Simulation summary

When SrFeTeO6 [C2, monoclinic] is calculated with r2SCAN+U, the mean phonon frequency (Sr) is 124 cm-1, the mean phonon frequency (Fe) is 299 cm-1, the mean phonon frequency (Te) is 240 cm-1 and the mean phonon frequency (O) is 441 cm-1. We ran r²SCAN on ZrIr [Cmcm, orthorhombic] and found that its mean phonon frequency (Zr) is 174 cm-1 and its mean phonon frequency (Ir) is 105 cm-1. When Na2Co(HPO3)2 [P2_12_12_1, orthorhombic] is calculated with r2SCAN+U, the mean phonon frequency (Na) is 174 cm-1, the mean phonon frequency (Co) is 201 cm-1, the mean phonon frequency (H) is 1451 cm-1, the mean phonon frequency (P) is 588 cm-1 and the mean phonon frequency (O) is 476 cm-1. We ran r2SCAN+U on CaMoO3 [P2_1/c, monoclinic] and found that its mean phonon frequency (Ca) is 206 cm-1, its mean phonon frequency (Mo) is 249 cm-1 and its mean phonon frequency (O) is 413 cm-1. When Ba2Ta15O32 [R-3] is calculated with r²SCAN, the mean phonon frequency (Ba) is 70 cm-1, the mean phonon frequency (Ta) is 177 cm-1 and the mean phonon frequency (O) is 446 cm-1. We ran r²SCAN on Zn3GaRhO6 [R3m, rhombohedral] and found that its mean phonon frequency (Zn) is 189 cm-1, its mean phonon frequency (Ga) is 254 cm-1, its mean phonon frequency (Rh) is 245 cm-1 and its mean phonon frequency (O) is 480 cm-1. When BeCdSi2As4 [I-4] is calculated with r²SCAN, the mean phonon frequency (Be) is 422 cm-1, the mean phonon frequency (Cd) is 115 cm-1, the mean phonon frequency (Si) is 337 cm-1 and the mean phonon frequency (As) is 180 cm-1. We ran r2SCAN+U on CrIrF6 [R-3, rhombohedral] and found that its mean phonon frequency (Cr) is 335 cm-1, its mean phonon frequency (Ir) is 185 cm-1 and its mean phonon frequency (F) is 353 cm-1. We ran r²SCAN on ordered Ba0.75Sr0.25F2 [I4/mmm, tetragonal] and found that its mean phonon frequency (Ba) is 111 cm-1, its mean phonon frequency (Sr) is 136 cm-1 and its mean phonon frequency (F) is 225 cm-1. We ran r²SCAN on KAu(NO3)4 [P2_1/c, monoclinic] and found that its mean phonon frequency (K) is 106 cm-1, its mean phonon frequency (Au) is 139 cm-1, its mean phonon frequency (N) is 913 cm-1 and its mean phonon frequency (O) is 482 cm-1. We ran r²SCAN on C14 FeBe2 and found that its mean phonon frequency (Fe) is 236 cm-1 and its mean phonon frequency (Be) is 549 cm-1. We ran r²SCAN on Li2BaSiS4 [I-42m, tetragonal] and found that its mean phonon frequency (Li) is 281 cm-1, its mean phonon frequency (Ba) is 90 cm-1, its mean phonon frequency (Si) is 396 cm-1 and its mean phonon frequency (S) is 232 cm-1.